DFT results

| compound | space group | theory | remark | net magnetic moment [μB/formula unit] |
|---|---|---|---|---|
| V3WS8 | Imm2, orthorhombic | PBE+D3(BJ) | another spin order may be lower | 1.69 |
| GaRuNbO6 | Pnc2, orthorhombic | r2SCAN | - | 0.00 |
| NaBaCuO3 | P2/m, monoclinic | r2SCAN+rVV10 | - | 0.00 |
| ZnMoF5 | C2/c, monoclinic | r2SCAN+U | - | 0.00 |
| Ti2Nb3Cu2 | C2/m | r2SCAN | - | 1.77 |
| TlBiTe2 | R-3m | r2SCAN+rVV10 | - | 0.00 |
| CrFe2 | P-3m1, trigonal | r2SCAN | - | 4.06 |
| Ag2MnF6 | P42/mnm, tetragonal | r2SCAN+U | - | 3.00 |